{"compound": "C9H6BrNO", "space_group": "C2/c", "method": "r2SCAN+rVV10", "convex hull distance ΔE_hull [meV atom⁻¹]": 292, "E_coh per atom [eV/atom]": 5.23, "volumetric mass density [g/cm^3]": 1.97}
{"compound": "YBaF5", "space_group": "P-1, no. 2", "method": "r2SCAN", "convex hull distance ΔE_hull [meV atom⁻¹]": 38, "E_coh per atom [eV/atom]": 5.86, "volumetric mass density [g/cm^3]": 5.17}
{"compound": "FrMo(SO4)2", "space_group": "P-3", "method": "r2SCAN+U", "convex hull distance ΔE_hull [meV atom⁻¹]": 0.0, "volumetric mass density [g/cm^3]": 4.31, "spin-orbit-corrected formation energy per atom [eV/atom]": -1.854}
{"compound": "La4N2Te3", "space_group": "C2/m", "method": "r2SCAN+rVV10", "convex hull distance ΔE_hull [meV atom⁻¹]": 33, "E_coh per atom [eV/atom]": 5.67, "volumetric mass density [g/cm^3]": 6.21, "spin-orbit-corrected formation energy per atom [eV/atom]": -1.890}